Calculated properties

Formula & Symmetry & Theory & Remark & Result & experimental value \\
\hline
CaY$_2$Cu$_2$ & P4/mbm & r2SCAN & - & atomic volume 24 Å³ per atom & - \\
Al on GaP(001) & - & r2SCAN with HSE06 band edges & this method failed a lab check: a barrier's change between two contacts on one III–V crystal; this method failed a lab check: a barrier's change between two nitrides or other such compounds on Si or Ge & electron barrier height 1.29 eV; hole barrier height 0.94 eV & Al on GaP: Schottky barrier for electrons 1.06 eV ((-1-1-1) face, 300 K, n-type, chemically etched, heated to 120 C in vacuum before metallisation, C-V), Schottky barrier for holes 1.17 eV (interface Fermi level relative to valence band maximum) \\